First-principles data

Sm2OSeF2 [P63/m, no. 176] was studied in r2SCAN meta-GGA, where its V/N equals 17.1 Å^3/atom.
Within r2SCAN meta-GGA, potassium lithium beryllium hydride (KLiBeH4) [P63, no. 173] (remark: without LO-TO splitting) is found to have a highest phonon wavenumber at q = 0 (without LO–TO splitting) of 1736 cm⁻¹.
vanadium iridium silicide (V5IrSi2) [Pm, no. 6] was studied in r2SCAN meta-GGA, where its V/N equals 12.8 Å^3/atom.
fluorite-type LuH2 (-0.75% biaxial strain in the (110) plane) was studied in GGA-PBEsol, where its min. optical phonon freq. at Γ (imag. as negative) equals 1001 cm⁻¹.
vanadium aluminum boride (V2AlB2) [Cmmm, no. 65] was studied in r2SCAN meta-GGA, where its V/N equals 10.2 Å^3/atom.
Within GGA-PBE, calcium zinc silicide (CaZn2Si2) [I4/mmm, no. 139] is found to have a crystallographic density Dx of 4.12 g/cc, an energy above the lowest-energy combination of other phases of 11 meV/atom, a cohesive energy of the solid of 2.94 eV per atom and a density of states at the Fermi level of 0.19 per eV per atom.
ZrSiGe2 [R3m, no. 160] was studied in GGA-PBE, where its calculated minimum direct energy gap equals 0.442 eV.
RbMoBr4 [P4/mmm] was studied in r2SCAN+U+rVV10, where its calculated smallest direct band-gap energy Eg,dir equals 1.77 eV.